Computed values

r2SCAN predicts that LaPt4In [Cmmm] has an interband part of Im ε(ω) at a photon energy of 3 eV of 12 and an interband part of Im ε(ω) at a photon energy of 5 eV of 6.7.

r2SCAN gives NiIr3Zn4 [I4/mmm] an interband part of Im ε(ω) at a photon energy of 3 eV of 12 and an interband part of Im ε(ω) at a photon energy of 5 eV of 5.4.

r2SCAN predicts that Zr3Rh4Ge2Si2 [Immm] has an interband part of Im ε(ω) at a photon energy of 3 eV of 16 and an interband part of Im ε(ω) at a photon energy of 5 eV of 9.5.

r2SCAN predicts that Ba3AgZn2 [P4/mmm] has an interband part of Im ε(ω) at a photon energy of 0.5 eV of 59, an interband part of Im ε(ω) at a photon energy of 0.75 eV of 21, an interband part of Im ε(ω) at a photon energy of 1 eV of 18, an interband part of Im ε(ω) at a photon energy of 1.25 eV of 16, an interband part of Im ε(ω) at a photon energy of 1.5 eV of 10 and an interband part of Im ε(ω) at a photon energy of 2 eV of 9.1.

r2SCAN predicts that PtTlH4 [C2/c] has an interband part of Im ε(ω) at a photon energy of 3 eV of 4.5 and an interband part of Im ε(ω) at a photon energy of 5 eV of 5.6.

r2SCAN predicts that Fe3GaC [R-3m] has an interband part of Im ε(ω) at a photon energy of 0.5 eV of 56, an interband part of Im ε(ω) at a photon energy of 0.75 eV of 35, an interband part of Im ε(ω) at a photon energy of 1 eV of 28, an interband part of Im ε(ω) at a photon energy of 1.25 eV of 20, an interband part of Im ε(ω) at a photon energy of 1.5 eV of 18 and an interband part of Im ε(ω) at a photon energy of 2 eV of 14.

r2SCAN predicts that Ca7Mg3 [C2/m] has an interband part of Im ε(ω) at a photon energy of 3 eV of 2.8 and an interband part of Im ε(ω) at a photon energy of 5 eV of 3.0.

r2SCAN gives Ca3Pd2Zn7 [R-3m] an interband part of Im ε(ω) at a photon energy of 0.5 eV of 175, an interband part of Im ε(ω) at a photon energy of 0.75 eV of 76, an interband part of Im ε(ω) at a photon energy of 1 eV of 36, an interband part of Im ε(ω) at a photon energy of 1.25 eV of 27, an interband part of Im ε(ω) at a photon energy of 1.5 eV of 19 and an interband part of Im ε(ω) at a photon energy of 2 eV of 10.

r2SCAN predicts that ScMgNb [P4/nmm] has an interband part of Im ε(ω) at a photon energy of 3 eV of 15 and an interband part of Im ε(ω) at a photon energy of 5 eV of 6.6.

r2SCAN+rVV10 gives MgAgSb [F-43m] an interband part of Im ε(ω) at a photon energy of 0.5 eV of 0.38, an interband part of Im ε(ω) at a photon energy of 0.75 eV of 4.6, an interband part of Im ε(ω) at a photon energy of 1 eV of 6.2, an interband part of Im ε(ω) at a photon energy of 1.25 eV of 7.2, an interband part of Im ε(ω) at a photon energy of 1.5 eV of 8.3 and an interband part of Im ε(ω) at a photon energy of 2 eV of 11.

r2SCAN+U predicts that 4H-BaCrO3 [P63/mmc] has an interband part of Im ε(ω) at a photon energy of 0.5 eV of 8.5, an interband part of Im ε(ω) at a photon energy of 0.75 eV of 5.3, an interband part of Im ε(ω) at a photon energy of 1 eV of 3.3, an interband part of Im ε(ω) at a photon energy of 1.25 eV of 2.0, an interband part of Im ε(ω) at a photon energy of 1.5 eV of 3.8 and an interband part of Im ε(ω) at a photon energy of 2 eV of 1.6.

r2SCAN gives ScPd5Al [P4/mmm] an interband part of Im ε(ω) at a photon energy of 3 eV of 19 and an interband part of Im ε(ω) at a photon energy of 5 eV of 6.8.

r2SCAN predicts that LuAsSe [Pnma] has an interband part of Im ε(ω) at a photon energy of 3 eV of 5.6 and an interband part of Im ε(ω) at a photon energy of 5 eV of 11.

r2SCAN predicts that CaZn [Pnma] has an interband part of Im ε(ω) at a photon energy of 3 eV of 3.1 and an interband part of Im ε(ω) at a photon energy of 5 eV of 3.3.

r2SCAN predicts that Ba3Pd6In5 [Immm] has an interband part of Im ε(ω) at a photon energy of 3 eV of 9.9 and an interband part of Im ε(ω) at a photon energy of 5 eV of 4.0.

r2SCAN predicts that Ba2PdPt3Zn4 [P-4m2] has an interband part of Im ε(ω) at a photon energy of 3 eV of 11 and an interband part of Im ε(ω) at a photon energy of 5 eV of 4.3.

r2SCAN gives TiPdAgIn [F-43m] an interband part of Im ε(ω) at a photon energy of 0.5 eV of 31, an interband part of Im ε(ω) at a photon energy of 0.75 eV of 33, an interband part of Im ε(ω) at a photon energy of 1 eV of 42, an interband part of Im ε(ω) at a photon energy of 1.25 eV of 25, an interband part of Im ε(ω) at a photon energy of 1.5 eV of 16 and an interband part of Im ε(ω) at a photon energy of 2 eV of 13.

r2SCAN predicts that Au [R-3m] has an interband part of Im ε(ω) at a photon energy of 3 eV of 7.8 and an interband part of Im ε(ω) at a photon energy of 5 eV of 4.4.

r2SCAN gives Y3NiPd2In3 [P-62m] an interband part of Im ε(ω) at a photon energy of 3 eV of 12 and an interband part of Im ε(ω) at a photon energy of 5 eV of 6.8.

r2SCAN predicts that Y4ZrN5 [I4/m] has an interband part of Im ε(ω) at a photon energy of 0.5 eV of 12, an interband part of Im ε(ω) at a photon energy of 0.75 eV of 2.6, an interband part of Im ε(ω) at a photon energy of 1 eV of 1.2, an interband part of Im ε(ω) at a photon energy of 1.25 eV of 0.75, an interband part of Im ε(ω) at a photon energy of 1.5 eV of 0.44 and an interband part of Im ε(ω) at a photon energy of 2 eV of 0.16.

r2SCAN predicts that NbRh2Pd [P4/mmm] has an interband part of Im ε(ω) at a photon energy of 3 eV of 36 and an interband part of Im ε(ω) at a photon energy of 5 eV of 7.2.

r2SCAN predicts that YAu6Zn6 [P6/mmm] has an interband part of Im ε(ω) at a photon energy of 3 eV of 11 and an interband part of Im ε(ω) at a photon energy of 5 eV of 5.4.

r2SCAN predicts that ScFeCoSi2 [I-4m2] has an interband part of Im ε(ω) at a photon energy of 0.5 eV of 32, an interband part of Im ε(ω) at a photon energy of 0.75 eV of 28, an interband part of Im ε(ω) at a photon energy of 1 eV of 17, an interband part of Im ε(ω) at a photon energy of 1.25 eV of 21, an interband part of Im ε(ω) at a photon energy of 1.5 eV of 22 and an interband part of Im ε(ω) at a photon energy of 2 eV of 12.

r2SCAN predicts that Gd2CoSi2 [C2/m] has an interband part of Im ε(ω) at a photon energy of 0.5 eV of 26, an interband part of Im ε(ω) at a photon energy of 0.75 eV of 27, an interband part of Im ε(ω) at a photon energy of 1 eV of 24, an interband part of Im ε(ω) at a photon energy of 1.25 eV of 21, an interband part of Im ε(ω) at a photon energy of 1.5 eV of 19 and an interband part of Im ε(ω) at a photon energy of 2 eV of 16.